First-principles data

A neutral B interstitial in Mg2RuPt9 (space group P4/mmm) (24-atom cell) was studied in DFT (r2SCAN), where its DOS near E$_F$ (about ±0.4 eV) equals 0.832 states/eV per atom.
A neutral Se vacancy (site 2 of 3) in Ta2Mo2S5Se3 (space group P3m1) (48-atom cell) was studied in r2SCAN+SOC (remark: doubtful: the cells may differ in a second way, such as a distortion that only some of them made, so their differences needn't come from the stated change), where its DOS near E$_F$ (about ±0.4 eV) equals 0.380 states/eV per atom.
Within TM, a neutral missing tantalum atom in Ta$_2$NbN$_3$ (space group P6$_3$/mmc, No. 194) (48-atom supercell) is found to have a DOS near E$_F$ (about ±0.4 eV) of 0.307 states/eV per atom.
BaTeS$_2$ (space group P4mm, No. 99) was studied in mBEEF, where its DOS near E$_F$ (about ±0.4 eV) equals 0.146 states/eV per atom.